DFT results

Calculations on holes in pertechnetyl fluoride in No. 14 with r2SCAN + spin-orbit coupling (remark: The holes are so heavy that they may hop rather than move in bands, which the calculation assumes) yield a Seebeck coefficient (1e+18 cm⁻³ doping, 300 K) of 761 uV/K, a Seebeck coefficient (1e+19 cm⁻³ doping, 300 K) of 563 uV/K, a Seebeck coefficient (1e+20 cm⁻³ doping, 300 K) of 366 uV/K and a Seebeck coefficient (1e+21 cm⁻³ doping, 300 K) of 178 uV/K. Calculations on holes in ZrVO<sub>4</sub>F in No. 12 with r2SCAN + spin-orbit coupling (remark: The holes are so heavy that they may hop rather than move in bands, which the calculation assumes) yield a Seebeck coefficient (1e+18 cm⁻³ doping, 300 K) of 772 uV/K, a Seebeck coefficient (1e+19 cm⁻³ doping, 300 K) of 573 uV/K, a Seebeck coefficient (1e+20 cm⁻³ doping, 300 K) of 375 uV/K and a Seebeck coefficient (1e+21 cm⁻³ doping, 300 K) of 176 uV/K. Calculations on n-type carriers in cubic perovskite potassium magnesium hydride with r2SCAN + spin-orbit coupling yield a Seebeck coefficient (1e+18 cm⁻³ doping, 300 K) of -365 uV/K, a Seebeck coefficient (1e+19 cm⁻³ doping, 300 K) of -179 uV/K and a Seebeck coefficient (1e+20 cm⁻³ doping, 300 K) of -52 uV/K. With HSE06 + spin-orbit coupling, we obtain for holes in Zn<sub>2</sub>Ge<sub>3</sub>O<sub>8</sub> in No. 12 a Seebeck coefficient (1e+18 cm⁻³ doping, 300 K) of 640 uV/K, a Seebeck coefficient (1e+19 cm⁻³ doping, 300 K) of 442 uV/K, a Seebeck coefficient (1e+20 cm⁻³ doping, 300 K) of 249 uV/K and a Seebeck coefficient (1e+21 cm⁻³ doping, 300 K) of 86 uV/K. Calculations on holes in CdSiN<sub>2</sub> in No. 33 with r2SCAN + spin-orbit coupling yield a Seebeck coefficient (1e+18 cm⁻³ doping, 300 K) of 606 uV/K, a Seebeck coefficient (1e+19 cm⁻³ doping, 300 K) of 409 uV/K, a Seebeck coefficient (1e+20 cm⁻³ doping, 300 K) of 219 uV/K and a Seebeck coefficient (1e+21 cm⁻³ doping, 300 K) of 78 uV/K. Calculations on n-type carriers in Cu<sub>2</sub>CdSnTe<sub>2</sub>S<sub>2</sub> in No. 42 with HSE06 + spin-orbit coupling yield a Seebeck coefficient (1e+18 cm⁻³ doping, 300 K) of -266 uV/K, a Seebeck coefficient (1e+19 cm⁻³ doping, 300 K) of -130 uV/K and a Seebeck coefficient (1e+20 cm⁻³ doping, 300 K) of -48 uV/K. With r2SCAN + spin-orbit coupling, we obtain for holes in C in R-3m (remark: The undoped crystal's own electrons and holes change the coefficient by 10 μV/K or more up to 10²⁰ per cm³ at 300 K, up to 10²⁰ at 600 K and up to 10²⁰ at 900 K, and the second set's often at heavier doping and lower temperature too. Those values, of which some even have their sign reversed, hang on the overlap, and on giving electrons and holes the same relaxation time. r2SCAN can close a real gap. HSE06 gives these bands no gap) a Seebeck coefficient (1e+18 cm⁻³ doping, 300 K) of -3 uV/K, a Seebeck coefficient (1e+19 cm⁻³ doping, 300 K) of 7 uV/K, a Seebeck coefficient (1e+20 cm⁻³ doping, 300 K) of 58 uV/K and a Seebeck coefficient (1e+21 cm⁻³ doping, 300 K) of 18 uV/K. Calculations on holes in hexagonal chromium disilicide with r2SCAN + spin-orbit coupling (remark: The undoped crystal's own electrons and holes change the coefficient by 10 μV/K or more up to 10¹⁹ per cm³ at 600 K and up to 10²⁰ at 900 K, and the second set's often at heavier doping and lower temperature too. Those values hang on the gap, and on giving electrons and holes the same relaxation time. HSE06 gives these bands a gap of 1.37 eV) yield a Seebeck coefficient (1e+18 cm⁻³ doping, 300 K) of 608 uV/K, a Seebeck coefficient (1e+19 cm⁻³ doping, 300 K) of 410 uV/K, a Seebeck coefficient (1e+20 cm⁻³ doping, 300 K) of 219 uV/K and a Seebeck coefficient (1e+21 cm⁻³ doping, 300 K) of 89 uV/K.